DFT results

At the r²SCAN level, InSc₇S₅ (Cmcm, #63) (remark: metallic, and in good metals electrons carry most of the heat) shows a K/G of 1.85, a longitudinal elastic wave velocity (vl) of 6.44 km s⁻¹, a transverse elastic wave velocity vt of 3.61 km s⁻¹, an average elastic wave velocity vm of 4.02 km s⁻¹, a Debye temp. of 447 K and a minimum phonon thermal conductivity of 1.1 W m-1 K-1.

According to r²SCAN, AlZr₄C₂Se (P6̄m2, #187) (remark: metallic, and in good metals electrons carry most of the heat) has a K/G of 1.34, a longitudinal elastic wave velocity (vl) of 6.85 km s⁻¹, a transverse elastic wave velocity vt of 4.19 km s⁻¹, an average elastic wave velocity vm of 4.63 km s⁻¹, a Debye temp. of 536 K and a minimum phonon thermal conductivity of 1.3 W m-1 K-1.

According to r²SCAN, Os₃ScB₄ (Cmcm, #63) (remark: metallic, and in good metals electrons carry most of the heat) has a K/G of 1.65, a longitudinal elastic wave velocity (vl) of 6.58 km s⁻¹, a transverse elastic wave velocity vt of 3.81 km s⁻¹, an average elastic wave velocity vm of 4.23 km s⁻¹, a Debye temp. of 572 K and a minimum phonon thermal conductivity of 1.6 W m-1 K-1.

At the r²SCAN level, pyrite-type ZnF₂ shows a K/G of 2.70, a longitudinal elastic wave velocity (vl) of 6.02 km s⁻¹, a transverse elastic wave velocity vt of 3.00 km s⁻¹, an average elastic wave velocity vm of 3.36 km s⁻¹, a Debye temp. of 457 K and a minimum phonon thermal conductivity of 1.4 W m-1 K-1. As measured, ZnF2 (rutile, P42/mnm) has a longitudinal speed of sound of 5.643 km/s (296 K, isotropic Hill average from single-crystal elastic constants, ultrasonic pulse), a transverse speed of sound of 2.818 km/s (298 K, Hill average of single-crystal constants, ultrasonic pulse) and a Debye temperature of 416.9 K (298 K, from elastic constants, Hill average of single-crystal constants).

At the r2SCAN+rVV10 level, MoW₃S₈ (P6̄m2, #187) shows a K/G of 1.42, a longitudinal elastic wave velocity (vl) of 4.10 km s⁻¹, a transverse elastic wave velocity vt of 2.47 km s⁻¹, an average elastic wave velocity vm of 2.73 km s⁻¹, a Debye temp. of 310 K and a minimum phonon thermal conductivity of 0.73 W m-1 K-1.

At the r²SCAN level, Al₃ZnPt₄Sr₂ (P4̄m2, #115) (remark: metallic, and in good metals electrons carry most of the heat) shows a K/G of 5.75, a longitudinal elastic wave velocity (vl) of 3.71 km s⁻¹, a transverse elastic wave velocity vt of 1.40 km s⁻¹, an average elastic wave velocity vm of 1.58 km s⁻¹, a Debye temp. of 175 K and a minimum phonon thermal conductivity of 0.50 W m-1 K-1.

According to r²SCAN, MgRh2Ga (P4/mmm) (remark: metallic, and in good metals electrons carry most of the heat) has a K/G of 1.81, a longitudinal elastic wave velocity (vl) of 5.64 km s⁻¹, a transverse elastic wave velocity vt of 3.19 km s⁻¹, an average elastic wave velocity vm of 3.54 km s⁻¹, a Debye temp. of 437 K and a minimum phonon thermal conductivity of 1.1 W m-1 K-1.

According to r2SCAN+rVV10, C₁₂H₁₉Cl₃O₂ (P2₁, #4) has a K/G of 1.68, a longitudinal elastic wave velocity (vl) of 3.42 km s⁻¹, a transverse elastic wave velocity vt of 1.97 km s⁻¹, an average elastic wave velocity vm of 2.19 km s⁻¹, a Debye temp. of 308 K and a minimum phonon thermal conductivity of 0.91 W m-1 K-1.

According to r²SCAN, W₄Gd₂O₁₅ (P2₁/c, #14) has a K/G of 1.72, a longitudinal elastic wave velocity (vl) of 3.71 km s⁻¹, a transverse elastic wave velocity vt of 2.12 km s⁻¹, an average elastic wave velocity vm of 2.36 km s⁻¹, a Debye temp. of 277 K and a minimum phonon thermal conductivity of 0.69 W m-1 K-1.

At the r²SCAN level, Al₃ZnY₂ (Fmmm, #69) (remark: metallic, and in good metals electrons carry most of the heat) shows a K/G of 1.23, a longitudinal elastic wave velocity (vl) of 6.07 km s⁻¹, a transverse elastic wave velocity vt of 3.79 km s⁻¹, an average elastic wave velocity vm of 4.17 km s⁻¹, a Debye temp. of 451 K and a minimum phonon thermal conductivity of 1.0 W m-1 K-1.

According to r²SCAN, Zn₆AgTi₅ (Immm, #71) (remark: metallic, and in good metals electrons carry most of the heat) has a K/G of 2.27, a longitudinal elastic wave velocity (vl) of 5.18 km s⁻¹, a transverse elastic wave velocity vt of 2.73 km s⁻¹, an average elastic wave velocity vm of 3.05 km s⁻¹, a Debye temp. of 365 K and a minimum phonon thermal conductivity of 0.96 W m-1 K-1.

According to r²SCAN, Sn₂RhHf₆ (P6̄2m, #189) (remark: metallic, and in good metals electrons carry most of the heat) has a K/G of 1.96, a longitudinal elastic wave velocity (vl) of 4.21 km s⁻¹, a transverse elastic wave velocity vt of 2.32 km s⁻¹, an average elastic wave velocity vm of 2.59 km s⁻¹, a Debye temp. of 279 K and a minimum phonon thermal conductivity of 0.65 W m-1 K-1.

According to r²SCAN, Ag₅Mg₄Y (P4/mmm, #123) (remark: metallic, and in good metals electrons carry most of the heat) has a K/G of 2.33, a longitudinal elastic wave velocity (vl) of 4.16 km s⁻¹, a transverse elastic wave velocity vt of 2.17 km s⁻¹, an average elastic wave velocity vm of 2.43 km s⁻¹, a Debye temp. of 270 K and a minimum phonon thermal conductivity of 0.66 W m-1 K-1.

According to r2SCAN+rVV10, GdCsS₂ (P6₃/mmc, #194) has a K/G of 1.71, a longitudinal elastic wave velocity (vl) of 4.03 km s⁻¹, a transverse elastic wave velocity vt of 2.31 km s⁻¹, an average elastic wave velocity vm of 2.57 km s⁻¹, a Debye temp. of 248 K and a minimum phonon thermal conductivity of 0.51 W m-1 K-1.

According to r2SCAN+U, VGaO₃ (P2₁/m, #11) has a K/G of 1.88, a longitudinal elastic wave velocity (vl) of 6.26 km s⁻¹, a transverse elastic wave velocity vt of 3.49 km s⁻¹, an average elastic wave velocity vm of 3.88 km s⁻¹, a Debye temp. of 514 K and a minimum phonon thermal conductivity of 1.5 W m-1 K-1.

At the r²SCAN level, CoB (Pnma, #62) shows a K/G of 1.98, a longitudinal elastic wave velocity (vl) of 8.44 km s⁻¹, a transverse elastic wave velocity vt of 4.64 km s⁻¹, an average elastic wave velocity vm of 5.17 km s⁻¹, a Debye temp. of 785 K and a minimum phonon thermal conductivity of 2.6 W m-1 K-1. As measured, it has a Debye temperature of 696 K (calorimetric, low-temperature specific heat).

According to r²SCAN, Ir₂Ba₃NaO₉ (P6₃/mmc, #194) has a K/G of 2.74, a longitudinal elastic wave velocity (vl) of 4.28 km s⁻¹, a transverse elastic wave velocity vt of 2.12 km s⁻¹, an average elastic wave velocity vm of 2.38 km s⁻¹, a Debye temp. of 291 K and a minimum phonon thermal conductivity of 0.80 W m-1 K-1.

According to r2SCAN+rVV10, MnAs₂Te₄ (C2/m, #12) has a K/G of 2.05, a longitudinal elastic wave velocity (vl) of 2.84 km s⁻¹, a transverse elastic wave velocity vt of 1.54 km s⁻¹, an average elastic wave velocity vm of 1.72 km s⁻¹, a Debye temp. of 168 K and a minimum phonon thermal conductivity of 0.35 W m-1 K-1.

According to r²SCAN, Y₈CO₄N₃ (R3̄m, #166) (remark: metallic, and in good metals electrons carry most of the heat) has a K/G of 1.43, a longitudinal elastic wave velocity (vl) of 7.16 km s⁻¹, a transverse elastic wave velocity vt of 4.31 km s⁻¹, an average elastic wave velocity vm of 4.76 km s⁻¹, a Debye temp. of 582 K and a minimum phonon thermal conductivity of 1.5 W m-1 K-1.

At the r²SCAN level, Mo₉Ta₂ (C2/m, #12) (remark: metallic, and in good metals electrons carry most of the heat) shows a K/G of 2.19, a longitudinal elastic wave velocity (vl) of 6.04 km s⁻¹, a transverse elastic wave velocity vt of 3.21 km s⁻¹, an average elastic wave velocity vm of 3.59 km s⁻¹, a Debye temp. of 424 K and a minimum phonon thermal conductivity of 1.1 W m-1 K-1.

At the r²SCAN level, RbBrO₄ (Pnma, #62) shows a K/G of 2.34, a longitudinal elastic wave velocity (vl) of 2.78 km s⁻¹, a transverse elastic wave velocity vt of 1.45 km s⁻¹, an average elastic wave velocity vm of 1.62 km s⁻¹, a Debye temp. of 184 K and a minimum phonon thermal conductivity of 0.46 W m-1 K-1.

At the r2SCAN+rVV10 level, EuBr₃·6H₂O (P2/c, #13) shows a K/G of 2.57, a longitudinal elastic wave velocity (vl) of 3.25 km s⁻¹, a transverse elastic wave velocity vt of 1.65 km s⁻¹, an average elastic wave velocity vm of 1.84 km s⁻¹, a Debye temp. of 239 K and a minimum phonon thermal conductivity of 0.69 W m-1 K-1.

At the r²SCAN level, InCu₂La₈ (C2/m, #12) (remark: metallic, and in good metals electrons carry most of the heat) shows a K/G of 2.47, a longitudinal elastic wave velocity (vl) of 2.90 km s⁻¹, a transverse elastic wave velocity vt of 1.49 km s⁻¹, an average elastic wave velocity vm of 1.66 km s⁻¹, a Debye temp. of 158 K and a minimum phonon thermal conductivity of 0.33 W m-1 K-1.

At the r²SCAN level, Ni₆SbTe₂ (I4mm, #107) (remark: metallic, and in good metals electrons carry most of the heat) shows a K/G of 2.55, a longitudinal elastic wave velocity (vl) of 4.53 km s⁻¹, a transverse elastic wave velocity vt of 2.30 km s⁻¹, an average elastic wave velocity vm of 2.58 km s⁻¹, a Debye temp. of 310 K and a minimum phonon thermal conductivity of 0.83 W m-1 K-1.